DFT results

Yb2TaN3 in C2/c, (11-2) surface by r²SCAN -> γ$_{surf}$ 1.20 J/m²
Au contact to GaN(000$\bar{1}$) by r²SCAN -> specific interfacial energy 1.03 J/m²
AuS$_{2}$Sc$_{6}$Se$_{3}$ in C2/m by r²SCAN -> elastic constant C$_{44}$ 64.9 GPa, elastic constant C$_{55}$ 63.9 GPa, elastic constant C$_{66}$ 50.1 GPa, elastic constant C$_{15}$ -22.1 GPa, elastic constant C$_{25}$ 21.9 GPa, elastic constant C$_{35}$ -2.2 GPa
AcBi$_{2}$Na$_{3}$Se$_{6}$ in C2/m by r²SCAN+rVV10 -> E(VB) − E(VB−1) 0.04 eV
CuLa$_{2}$Te$_{4}$ in P2$_{1}$/m by HSE -> theoretical energy gap including spin-orbit interaction 0.00 eV
non-crystalline Ge$_{13}$Sb$_{7}$Se$_{80}$ (at.%) by r²SCAN+rVV10 (remark: a learned potential made the glass; this method failed its lab check; its conductivities tend to be low) -> thermal conductivity at room temperature from Allen-Feldman theory 0.132 W/mK, α(300 K) 0.102 mm²/s
Ca3Mn4Si4 in I-43m by r²SCAN -> minimum manganese–silicon bond distance d$_{min}$ 2.40 Å, minimum calcium–silicon bond distance d$_{min}$ 3.11 Å
chalcopyrite CuGaTe$_{2}$ in I$\bar{4}$2d, under uniaxial strain of +3% in the [100] direction, other dimensions fixed by HSE -> conduction-band effective mass 0.09 mₑ
F$_{9}$Fe$_{10}$O$_{11}$ in P1 by r²SCAN+U -> Bader volume averaged over Fe sites 7.6 Å^3, Bader volume averaged over O sites 12.8 Å^3, Bader volume averaged over F sites 12.2 Å^3
CuGeNa$_{7}$O$_{48}$Pr$_{16}$Ru$_{7}$ in P$\bar{1}$ by HSE -> formation enthalpy -2.38 eV per atom
Ba$_{3}$LaS$_{6}$Y in R$\bar{3}$c by r²SCAN+rVV10 -> electron effective mass m$_{n}$* (density of states) 5.3 mₑ, N$_{c}$ at room temperature 3e+20 per cm³, splitting between the lowest and second-lowest conduction bands 0.27 eV, effective mass of a hole (m*$_{h}$) 3.0 mₑ, valence-band density-of-states effective mass 5.7 mₑ, effective density of states in the valence band at room temperature 3.4e+20 per cm³
(11$\bar{2}$0) CCrTi surface in R3m, 8.9 Å thick film by DFT-LDA (remark: doubtful: it includes the strain energy of another functional's geometry) -> γ$_{surf}$ 3.25 J/m²
(110) AlIr$_{3}$V$_{2}$ surface in P4/mmm, 3.9 Å thick film by rMS-RPBEl -> workfunction 4.73 eV
CN$_{4}$Ti$_{5}$ in R$\bar{3}$m by r²SCAN -> superconducting gap Δ 1.3 meV, superconducting gap spread 40 %, London penetration depth λ$_{L}$ 39 nm, coherence length ξ 65 nm, phonon-enhanced Sommerfeld coefficient 15 mJ/(K² mol of formula units), DOS at E$_{F}$ summed over both spin channels 0.38 per eV per atom
AgPdSb$_{4}$ in P2$_{1}$/c by r²SCAN -> electronic DOS at the Fermi energy 0.49 per eV per atom
Hf6In2N in P-3m1 by r²SCAN -> minimum hafnium–nitrogen bond distance d$_{min}$ 2.24 Å, minimum hafnium–indium bond distance d$_{min}$ 3.14 Å